Computed values

## Ti2RuPd [P4/mmm]
r²SCAN results
mean atomic volume: 15.0 Å³ per atom

## InSrF5 [C2/c]
r²SCAN results
vibrational Helmholtz energy A_vib at 50 K: 47 meV/atom
vibrational Helmholtz energy A_vib at 100 K: 45 meV/atom
vibrational Helmholtz energy A_vib at 200 K: 32 meV/atom
vibrational Helmholtz energy A_vib at 298 K: 11 meV/atom
vibrational Helmholtz energy A_vib at 600 K: -95 meV/atom
vibrational Helmholtz energy A_vib at 1000 K: -294 meV/atom

## LiScPtSi [F-43m], +2% biaxial strain in the (001) plane
r²SCAN results
density ρ: 7.596 g/cc
average nearest-neighbor distance: 2.694 angstrom
distance from silicon to the closest atom in its first coordination shell: 2.694 angstrom
distance from Si to its farthest first-shell neighbor: 2.694 angstrom
strain component in the direction normal to (001): -2.036 %

## Ac2CrO6 [C2/c]
r²SCAN results
V_zz at the Cr nucleus: 1.33 ×10²¹ V/m²
EFG asymmetry parameter η at the Cr site: 0.25
abs(C_Q) for Cr: 4.81 MHz
highest NQR transition frequency for Cr: 2.43 MHz
V_zz at the Ac nucleus: -12.8 ×10²¹ V/m²
EFG asymmetry parameter η at the Ac site: 0.47